First-principles data

According to MACE-MPA-0 (machine-learned potential), Pt2AgTe3 (P-3m1) has a unit cell volume (12 atoms) of 299.6 Å³.

According to r2SCAN, In4P2AsSb (P-4m2) has a volume of the unit cell (8 atoms) of 228.9 Å³.

According to r2SCAN, Li2AgSb (Fm-3m, cubic) has a unit-cell volume of 283.0 Å³ and a number of formula units Z of 4.

According to r2SCAN, In5N2PAs2 (R3m, rhombohedral) has a unit cell volume (hexagonal axes, 30 atoms) of 671.0 Å³.

According to r2SCAN+rVV10, Tl2KSeF (P21/m, monoclinic) has a unit-cell volume (Z = 2) of 275.4 Å³.

At the vdW-DF3-opt2 level, SbSI (C2/m, monoclinic) shows a unit cell volume of 360.8 Å³ and a number of atoms in the cell of 12.

According to PBEsol, PtRb2I6 (Fm-3m, cubic) has a cell volume (Z = 4) of 1378 Å³.

At the PBE level, V2S5 (Cmmm, orthorhombic) shows a cell volume V of 307.6 Å³ and a number of formula units Z of 2.

At the PBEsol level, Ru3Ni3ScP4 (Amm2, orthorhombic) shows a cell volume V of 277.9 Å³ and a number of formula units Z of 2.

According to PET-OMat-S (machine-learned potential), Al3Ga3As4Sb2 (Cm, monoclinic) has a cell volume of 618.9 Å³ and a number of formula units Z of 2.

At the PET-OMat-S (machine-learned potential) level, Cu2NiSr (R3m, rhombohedral) shows a cell volume V (hexagonal axes) of 233.3 Å³, a number of atoms in the cell of 12 and a volume per atom of 19.45 Å³.

According to CHGNet 0.3.0+D3(BJ) (machine-learned potential), β-PbO (Pbcm) has a volume of the conventional unit cell of 151.0 Å³, a number of atoms in the cell of 8 and a volume per atom of 18.88 Å³.

At the RPBE level, β-UO3 (remark: it relaxed far from the starting structure) shows a unit cell volume (40 atoms) of 717.2 Å³.

At the HSE06 level, CoMoTa (I4mm, tetragonal) (remark: doubtful) shows a cell volume (6 atoms) of 91.42 Å³ and a volume per atom of 15.24 Å³.

At the rMS-RPBEl level, CrTaP (P-62m, hexagonal) shows a unit cell volume (Z = 3) of 118.3 Å³.

At the BLYP level, Se2MoO9 (P-3m1) shows a conventional cell volume of 176.7 Å³ and a number of atoms in the cell of 12.

At the r2SCAN+D3(BJ) level, AlB2-type ScB2 (P6/mmm, hexagonal) shows a unit-cell volume of 29.75 Å³ and a number of formula units Z of 1.

At the optB86b-vdW level, cubic GeTe (Fm-3m) shows a unit-cell volume of 215.5 Å³ and a number of formula units Z of 4.

At the r2SCAN level, Fe2LaC2 (I4/mmm, tetragonal) shows a unit cell volume (10 atoms) of 123.2 Å³.

According to r2SCAN, CuRbO2 (Cmcm, orthorhombic) has a cell volume of 310.9 Å³ and a number of atoms in the cell of 16.

According to r2SCAN, CdPdYGe2 (I-4m2, tetragonal) has a cell volume V (Z = 2) of 194.3 Å³.

According to r2SCAN, Pb2BaO3 (Immm, orthorhombic) has a unit-cell volume (12 atoms) of 226.3 Å³.

According to vdW-DF3-opt1, Zn10TiZr (C2/m, monoclinic) has a unit cell volume (24 atoms) of 354.8 Å³ and a volume per atom of 14.78 Å³.

At the r2SCANh level, cubic Tl2O3 shows a volume of the unit cell of 1173 Å³ and a number of atoms in the cell of 80.

According to PBEsol, W3TaB4 (Pmm2, orthorhombic) has a volume of the conventional unit cell (8 atoms) of 83.60 Å³.

According to AM05, NbAu2Zn3 (P4/mmm) has a cell volume (Z = 1) of 92.34 Å³.

At the SevenNet-0 (machine-learned potential) level, Ba2CaWO6 (I4/m) shows a volume of the unit cell of 309.7 Å³, a number of formula units Z of 2 and a volume per atom of 15.49 Å³.

According to PET-OMat-S (machine-learned potential), NaGe2 (P-3m1) has a volume of the conventional unit cell (Z = 1) of 73.93 Å³ and a volume per atom of 24.64 Å³.

At the r2SCAN level, Hf5B6 (Cmmm) shows a unit cell volume (Z = 2) of 265.8 Å³.

According to r2SCAN+rVV10, Ca3AsN (Pnma, orthorhombic) has a volume of the conventional unit cell (20 atoms) of 422.4 Å³ and a volume per atom of 21.12 Å³.

According to PW91, AuYAg2Cl6 (Fm-3m, cubic) has a unit cell volume of 1167 Å³ and a number of formula units Z of 4.

According to r2SCAN, In2BaO4 (P21/m, monoclinic) has a volume of the conventional unit cell of 220.3 Å³ and a number of atoms in the cell of 14.